At the r2SCAN level, α-divanadium carbide shows a cell volume (Z = 4) of 129.6 Å³.
According to r2SCAN, PdCa2 in I4/mmm has a volume of the conventional unit cell of 170.4 Å³ and a number of formula units Z of 2.
According to r²SCAN+D3(BJ), C5H8Te3 in C2/c has a cell volume V (64 atoms) of 962.8 Å³.
According to r2SCAN, Eu2IF3 in P-3m1 has a volume of the conventional unit cell of 119.0 Å³, a number of formula units Z of 1 and a volume per atom of 19.84 Å³.
According to PBEsol, CdSe in Fm-3m has a unit cell volume (Z = 4) of 179.0 Å³.
According to rev-vdW-DF2, ordered NbW0.5Mo0.5S4 in P-6m2 has a volume of the unit cell (12 atoms) of 222.5 Å³ and a volume per atom of 18.55 Å³.
According to PET-OMat-S (machine-learned potential), CaZn2AsBi in P3m1 has a volume of the conventional unit cell of 124.1 Å³ and a number of formula units Z of 1.
At the r²SCAN+rVV10 level, Ga2Te3 in C2/m shows a unit cell volume (20 atoms) of 630.0 Å³.
According to r2SCAN, orthorhombic bismuth triborate has a unit cell volume of 353.2 Å³ and a number of formula units Z of 4.
At the PBE level, Ga3MnLa8 in P63mc shows a unit cell volume of 707.0 Å³ and a number of formula units Z of 2.
At the MACE-MPA-0 (machine-learned potential) level, AgNb in Cmmm (remark: doubtful: it relaxed to a cell whose proportions differ from the given one's by over 8%) shows a cell volume (4 atoms) of 71.02 Å³ and a volume per atom of 17.75 Å³.
At the PBE+D3(BJ) level, Mg2CaI6 in C2/m shows a unit-cell volume (18 atoms) of 638.0 Å³.
At the r2SCAN level, FrBaF3 in Pm-3m shows a volume of the conventional unit cell of 130.6 Å³, a number of formula units Z of 1 and a volume per atom of 26.12 Å³.
At the sX-LDA level, In2Ga2As3Sb in Cmm2 shows a unit cell volume of 418.2 Å³, a number of formula units Z of 2 and a volume per atom of 26.14 Å³.
At the HSE06+D3 level, tistarite (titanium(III) oxide) shows a cell volume V (hexagonal axes, 30 atoms) of 300.9 Å³.
At the MACE-MPA-0 (machine-learned potential) level, RuRb2I6 in Fm-3m shows a unit cell volume of 1512 Å³ and a number of formula units Z of 4.
At the PBE level, BaAl2HfO6 in P4/mmm shows a unit cell volume (10 atoms) of 107.7 Å³.
At the PET-MAD-S 1.6+D3(BJ) (machine-learned potential) level, GaIrNbLi in F-43m shows a conventional cell volume of 228.3 Å³ and a number of formula units Z of 4.
At the r2SCAN level, gadolinium oxyhydroxide (GdO(OH)) in Pmn21 shows a cell volume V of 91.20 Å³ and a number of atoms in the cell of 8.
According to r2SCAN, Fe3Sc2Si in P63/mmc has a unit cell volume of 173.9 Å³, a number of formula units Z of 2 and a volume per atom of 14.49 Å³.
At the r²SCAN-L level, LaIrGe2Sn in I4mm shows a conventional cell volume of 219.6 Å³, a number of atoms in the cell of 10 and a volume per atom of 21.96 Å³.
According to r2SCAN, ZrTa2N in I4/mmm has a conventional cell volume of 125.5 Å³, a number of atoms in the cell of 8 and a volume per atom of 15.69 Å³.
According to r2SCAN, InKO2 in P63/mmc has a conventional cell volume (8 atoms) of 115.7 Å³ and a volume per atom of 14.46 Å³.
According to r2SCAN, GaCd2LiO4 in I-4 has a cell volume V (16 atoms) of 211.5 Å³ and a volume per atom of 13.22 Å³.
According to PET-OMat-S (machine-learned potential), Zr2Ni2Cu in C2/c has a unit cell volume (Z = 4) of 310.9 Å³ and a volume per atom of 15.54 Å³.
At the r²SCAN+rVV10 level, SiSe in Imma shows a volume of the unit cell of 210.3 Å³, a number of formula units Z of 4 and a volume per atom of 26.29 Å³.
At the r2SCAN level, Ta3GaN6 in P-1 shows a cell volume of 282.6 Å³ and a number of formula units Z of 2.
At the r²SCAN+rVV10 level, C16H28Co2N2O22P4 in P-1 shows a volume of the conventional unit cell of 671.9 Å³ and a number of formula units Z of 1.
At the MACE-MPA-0 (machine-learned potential) level, TaBa2RbO5 in Immm shows a conventional cell volume of 336.0 Å³ and a number of formula units Z of 2.
At the r2SCAN level, AgLaOSe in P4/nmm shows a unit cell volume (8 atoms) of 160.5 Å³.
At the r2SCAN level, Hf2InC MAX phase in P63/mmc shows a cell volume V of 140.8 Å³ and a number of atoms in the cell of 8.
At the PET-MAD-S 1.6 (machine-learned potential) level, ordered Mg0.2Cd0.2Zn0.6Se in R3m shows a volume of the unit cell (hexagonal axes) of 737.7 Å³ and a number of atoms in the cell of 30.